DFT results

Within r2SCAN shifted to the HSE06 gap, Na2AsS3 [C2/m, No. 12] is found to have a RI at 589 nm (close to the ab-plane normal) of 2.15, a RI at 589 nm (vibration direction 8° from a) of 2.20 and a b-axis refractive index at 589 nm of 2.28.
Within r2SCAN shifted to the HSE06 gap with spin–orbit coupling, Ca2MgBi2 [Cmc21, No. 36] is found to have an a-axis refractive index at 589 nm of 4.30, a b-axis refractive index at 589 nm of 4.28 and a n_c(589 nm) of 4.28.
Within r2SCAN+rVV10 shifted to the HSE06 gap, Rb2YUSe4 [P2/m, No. 10] is found to have a b-axis refractive index at 589 nm of 1.88, a RI at 589 nm (vibration direction 4° from a) of 1.98 and a RI at 589 nm (close to the ab-plane normal) of 2.25.
Rb2HgPuCl6 [P-1, No. 2] was studied in r2SCAN+rVV10 shifted to the HSE06 gap, where its refractive index n for 589 nm light polarised at 46° to the c axis equals 1.52, its b-axis refractive index at 589 nm equals 1.65 and its RI at 589 nm (vibration direction 42° from a) equals 1.78.
FeSeO4 [Pmn21, No. 31] was studied in r2SCAN+U shifted to the HSE06 gap, where its a-axis refractive index at 589 nm equals 1.86, its b-axis refractive index at 589 nm equals 1.96 and its n_c(589 nm) equals 1.95.
C10H14Cl2CoN2O2 [P-1, No. 2] was studied in r2SCAN+rVV10 shifted to the HSE06 gap, where its refractive index at 589 nm in a direction 5° from the b axis equals 1.57, its refractive index n for 589 nm light polarised at 47° to the c axis equals 1.77 and its RI at 589 nm (vibration direction 25° from a) equals 1.78.
C11H6AgNO4 [P-1] was studied in r2SCAN+rVV10 shifted to the HSE06 gap, where its RI at 589 nm (vibration direction 25° from a) equals 1.68, its refractive index at 589 nm in a direction 32° from the b axis equals 2.03 and its refractive index n for 589 nm light polarised at 26° to the c axis equals 2.29.
Within r2SCAN shifted to the HSE06 gap, CsPaPuO6 [Imma, No. 74] is found to have an a-axis refractive index at 589 nm of 2.30, a b-axis refractive index at 589 nm of 2.09 and a n_c(589 nm) of 2.15.
LaTiNbO6 [C2, No. 5] was studied in r2SCAN shifted to the HSE06 gap, where its n(589 nm) nearly ⊥ bc equals 2.10, its b-axis refractive index at 589 nm equals 2.21 and its refractive index n for 589 nm light polarised at 8° to the c axis equals 2.24.
Na3H2At [I4/mmm, No. 139] was studied in r2SCAN shifted to the HSE06 gap, where its RI at 589 nm (polarization ⊥ c) equals 1.93 and its n_c(589 nm) equals 1.94.
GdLu7O12 [I212121, No. 24] was studied in r2SCAN shifted to the HSE06 gap, where its a-axis refractive index at 589 nm equals 1.97, its b-axis refractive index at 589 nm equals 1.96 and its n_c(589 nm) equals 1.97.
Within r2SCAN shifted to the HSE06 gap, Rb3YF7 [Cm, No. 8] is found to have a RI at 589 nm (vibration direction 20° from a) of 1.41, a refractive index n for 589 nm light polarised at 61° to the c axis of 1.46 and a b-axis refractive index at 589 nm of 1.56.